Calculated properties

[DFT-PBEsol] Sr₂IrCuC (P4/mmm, No. 123): electronic density of states near the Fermi level (within about 0.2 eV) = 0.366 states/eV per atom, Voigt–Reuss–Hill shear modulus = 35.89 GPa, polycrystalline Young's modulus (Hill) = 92.19 GPa, elastic modulus C11 = 118.2 GPa, elastic modulus C12 = 19.19 GPa, elastic modulus C13 = 17.20 GPa
[DFT (LDA)] PbGeSi (P-3m1, No. 164), +2.4% isotropic strain within the (0001) plane: electronic density of states near the Fermi level (within about 0.2 eV) = 0.512 states/eV per atom
[rev-vdW-DF2] YSc2Au3 (P4/mmm): electronic density of states near the Fermi level (within about 0.2 eV) = 0.736 states/eV per atom
[DFT-PBEsol] MnFeNi₄Ga₂ (P4/mmm, No. 123), uniaxial [001] strain of +1%: electronic density of states near the Fermi level (within about 0.2 eV) = 0.714 states/eV per atom, degree of spin polarisation around EF = -47.74 %, largest local spin magnetic moment μ_spin = 3.173 Bohr magnetons, strain energy Es = 0.201 meV per atom, σ (uniaxial, tension positive) = 0.824 GPa
[DFT-r2SCAN] NbWCN (Pm, No. 6), -1.5% isotropic strain within the (001) plane: electronic density of states near the Fermi level (within about 0.2 eV) = 0.276 states/eV per atom, strain energy Es = 6.299 meV per atom, average in-plane stress (tensile positive) = -5.248 GPa
[DFT-PBEsol] BaAg₂Si₂ (I4/mmm, No. 139): electronic density of states near the Fermi level (within about 0.2 eV) = 0.363 states/eV per atom
[DFT (LDA)] SrGa₂H₂ (P-3m1, No. 164): electronic density of states near the Fermi level (within about 0.2 eV) = 0.048 states/eV per atom
[DFT-r2SCAN] LaPtPd₂Ga₂ (Cmmm, No. 65), -3.6% (010) biaxial strain, out-of-plane dimension fixed: electronic density of states near the Fermi level (within about 0.2 eV) = 0.430 states/eV per atom, strain energy Es = 54.61 meV per atom, average in-plane stress (tensile positive) = -14.52 GPa
[r2SCAN-L] Cu₂GeTe₃ (copper germanium telluride) (Imm2, No. 44), +2% (010) biaxial strain, out-of-plane dimension fixed: electronic density of states near the Fermi level (within about 0.2 eV) = 0.204 states/eV per atom
[HSEsol] Cr₃Co (Pm-3n, No. 223), uniaxial [001] strain of -0.8%: electronic density of states near the Fermi level (within about 0.2 eV) = 0.384 states/eV per atom, degree of spin polarisation around EF = 41.54 %, largest local spin magnetic moment μ_spin = 1.892 Bohr magnetons
[DFT (LDA)] NiTi (P2₁/m, No. 11), uniaxial [100] strain of -2%: electronic density of states near the Fermi level (within about 0.2 eV) = 0.777 states/eV per atom, avg. Fermi velocity vF = 1.969 10⁵ m/s, strain energy Es = 1.761 meV per atom, σ (uniaxial, tension positive) = -1.939 GPa
[DFT-HSE06] TaNb₂Al (P4/mmm, No. 123): electronic density of states near the Fermi level (within about 0.2 eV) = 0.451 states/eV per atom